DFT results

crystal  space group  theory  remark  result
rocksalt titanium carbide  -  r2SCAN-L  -  unit cell volume (Z = 4) 81.27 Å³
intermetallic Lu<sub>2</sub>Ta<sub>5</sub>V<sub>3</sub>Fe<sub>20</sub>  I-4m2  r²SCAN  -  unit cell volume 816.6 Å³; number of formula units Z 2
Al<sub>3</sub>S<sub>4</sub> (aluminum sulfide)  Fd-3m  r²SCAN  -  unit cell volume (Z = 8) 1007 Å³
intermetallic PtAg  P6<sub>3</sub>/mmc  PBEsol  -  unit cell volume 62.53 Å³; number of formula units Z 2
MnMg<sub>4</sub>Se<sub>2</sub>Te<sub>3</sub>  Imm2  HSEsol  not the ground state  unit cell volume (Z = 2) 594.5 Å³
Sb<sub>2</sub>TaVO<sub>8</sub>  Cm  MS0  -  unit cell volume 316.6 Å³; number of atoms in the cell 24
CrTiP<sub>3</sub>O<sub>12</sub>  P1  r2SCAN+U  -  unit cell volume 435.9 Å³; number of formula units Z 2; volume per atom 12.82 Å³
RbAuO<sub>2</sub> (rubidium gold oxide)  Cmcm  r2SCANh  -  unit cell volume 343.7 Å³; number of formula units Z 4; volume per atom 21.48 Å³
TiTa<sub>4</sub>N<sub>5</sub> (titanium tantalum nitride)  P6<sub>3</sub>/mmc  r²SCAN  -  unit cell volume (20 atoms) 210.0 Å³; volume per atom 10.50 Å³
intermetallic SrPtCd<sub>6</sub>  P4/mmm  PBEsol  -  unit cell volume 192.6 Å³; number of formula units Z 1
Cs<sub>2</sub>LiVO<sub>4</sub> (cesium lithium vanadium oxide)  F-43m  r²SCAN  -  unit cell volume 584.0 Å³; number of formula units Z 4; volume per atom 18.25 Å³
Sn<sub>2</sub>Pb<sub>3</sub>Si<sub>3</sub> (tin lead silicide)  Amm2  r²SCAN  -  unit cell volume 498.1 Å³; number of atoms in the cell 16
SrO2  Immm  r²SCAN  -  unit cell volume (6 atoms) 91.24 Å³
BaPt<sub>3</sub>Ge<sub>3</sub> (barium platinum germanide)  Pm-3n  r²SCAN  -  unit cell volume (Z = 2) 325.2 Å³
α-manganese(II) sulfide  -  HSEsol  -  unit cell volume (8 atoms) 136.7 Å³
Ga<sub>5</sub>In<sub>2</sub>PSb<sub>6</sub>  R3m  CHGNet 0.3.0+D3(BJ) (machine-learned potential)  doubtful: it relaxed to a cell whose proportions differ from the given one's by over 8%  unit cell volume (hexagonal axes, 42 atoms) 1190 Å³; volume per atom 28.32 Å³